Computed values

At the AMSET without the carriers' screening of phonons (r2SCAN's bands fitted to HSE06's, with spin-orbit coupling) level, CdI2-type SnSe2 (temperature: 300, bands: hse06, carriers: electrons, doping: 19) shows a thermoelectric power from AMSET for 10¹⁹ electrons/cm³ at 300 K of -282 uV/K, a (S²σ)_max (n-type, T = 300 K, AMSET) of 17.7 μW/(cm K²), a peak n-type thermoelectric power factor S²σ at 300 K along the most favorable axis, from AMSET of 18.9 μW/(cm K²), a ratio of the maximum n-type power factor along the best axis to the worst-axis power factor at the same carrier concentration (AMSET, 300 K) of 1.2 and a peak n-type ZT at 300 K with an assumed lattice thermal conductivity of 0.39.